compound	space group	theory	remark	result
ScBi₃Sb₂Se₉	P3m1	rev-vdW-DF2	-	unit cell volume (Z = 1) 414.7 Å³
ScAl7P8	P3m1	r2SCAN+rVV10	-	unit cell volume (16 atoms) 337.0 Å³
yttrium indium nitride Y₂InN₃	Immm	PET-MAD-S 1.6 (machine-learned potential)	-	unit cell volume 167.9 Å³; number of formula units Z 2; volume per atom 13.99 Å³
Ti9Nb	P-6m2	DFT-PBEsol	-	unit cell volume (10 atoms) 167.6 Å³
Co₂(PO₄)F	Cc	r2SCAN+U	-	unit cell volume 710.4 Å³; number of formula units Z 8
Y-Pd-Ga compound YPdGa	P6̄2m	r2SCAN-L	-	unit cell volume (9 atoms) 177.2 Å³; volume per atom 19.69 Å³
GdFeO₃ perovskite	-	optB88-vdW	-	unit cell volume (20 atoms) 231.4 Å³; volume per atom 11.57 Å³
barium gold tin telluride BaAu₂SnTe₄	I222	DFT-PBEsol	-	unit cell volume (16 atoms) 524.7 Å³
Si3GeO8	P3m1	rigid-ion Morse (force field)	-	unit cell volume 215.2 Å³; number of formula units Z 1
YHfN2Cl	P3m1	DFT (r2SCAN)	-	unit cell volume (Z = 1) 87.60 Å³
Au4C3	R-3m	PET-OMat-S (machine-learned potential)	doubtful: it relaxed to a cell whose proportions differ from the given one's by over 8%	unit cell volume (hexagonal axes) 326.9 Å³; number of atoms in the cell 21
WOs3	P63/mmc	DFT (r2SCAN)	-	unit cell volume 115.6 Å³; number of formula units Z 2
1T-ZrS2	P-3m1	BEEF-vdW	-	unit cell volume (Z = 1) 74.31 Å³; volume per atom 24.77 Å³
Cs₂MgAsI	Cc	PET-OMAD-S (machine-learned potential)	-	unit cell volume (Z = 4) 838.9 Å³; volume per atom 41.95 Å³
RbZn₂BO₃Br₂	R32	DFT (LDA)	-	unit cell volume (hexagonal axes) 599.7 Å³; number of formula units Z 3
MnSc₂Se₂S₂	Cm	DFT (r2SCAN)	-	unit cell volume 302.4 Å³; number of formula units Z 2; volume per atom 21.60 Å³
Rh2O3(II)-type Fe₂O₃	-	hybrid DFT (HSE06)	-	unit cell volume (20 atoms) 195.2 Å³
wurtzite HgSe	P6₃mc	PET-MAD-S 1.6 (machine-learned potential)	-	unit cell volume 119.2 Å³; number of formula units Z 2
rocksalt LaBi	-	DFT-PBEsol	-	unit cell volume 281.9 Å³; number of formula units Z 4
BeCd3SeTe3	Cm	DFT (r2SCAN)	-	unit cell volume (16 atoms) 482.8 Å³
SiGe	P3m1	DFT-PBE	-	unit cell volume 176.5 Å³; number of formula units Z 4
InGaAsP	I2₁2₁2₁	DFT-PBEsol	-	unit cell volume 382.5 Å³; number of formula units Z 4
strontium zirconium selenide SrZr₄Se₈	R3̄m	r2SCAN+rVV10	-	unit cell volume (hexagonal axes, 39 atoms) 1081 Å³
Mg-Ni-Al compound Mg₂NiAl	P6₃/mmc	hybrid DFT (HSE06)	-	unit cell volume 133.1 Å³; number of formula units Z 2
NaAgSc₂Te₂Se₂	P4/mmm	LAK	-	unit cell volume (Z = 1) 200.7 Å³
titanium lead carbide Ti₃PbC₂	P6₃/mmc	DFT (r2SCAN)	-	unit cell volume 164.3 Å³; number of atoms in the cell 12; volume per atom 13.69 Å³
Ni₅V₂O₁₀F₂	P1̄	r2SCAN+rVV10	-	unit cell volume 201.0 Å³; number of formula units Z 1; volume per atom 10.58 Å³
Ta-Cu compound Ta₃Cu	P4/mmm	SOGGA	-	unit cell volume (Z = 1) 64.43 Å³
Rb2Co2O5	R32	DFT (r2SCAN)	-	unit cell volume (hexagonal axes) 541.4 Å³; number of formula units Z 3
B1-MoN	Fm3̄m	optB88-vdW	-	unit cell volume (8 atoms) 82.23 Å³
TiSnSi₂O₈	Pmmm	DFT (r2SCAN)	-	unit cell volume 115.8 Å³; number of formula units Z 1
rubidium calcium magnesium antimonide Rb₂CaMgSb₂	I4mm	DFT (r2SCAN)	-	unit cell volume (Z = 8) 1808 Å³; volume per atom 37.66 Å³